Calculated properties

ZnCd2O2Cl2 (C2/m)
functional: HSE06+BSE
refractive index at 589 nm with excitons: 2.194

ZnAl2O4 spinel (Fd-3m), +2.4% biaxial strain in the (111) plane
functional: G0W0+BSE
refractive index at 589 nm with excitons: 1.800
lab value: unstrained ZnAl2O4 (spinel, Fd-3m): refractive index = 1.805 (at 589 nm, artificial)

La2HfO5 (C2/c)
functional: HSE06+BSE
refractive index at 589 nm with excitons: 2.127

orthorhombic BaSiO3, under biaxial strain of -3.6% in the (100) plane
functional: HSE06+BSE
refractive index at 589 nm with excitons: 1.801
lab value: unstrained BaSiO3 (P212121): refractive index = 1.67

thortveitite-type In2Ge2O7, under biaxial strain of -3.6% in the (100) plane
functional: HSE06+BSE
refractive index at 589 nm with excitons: 1.959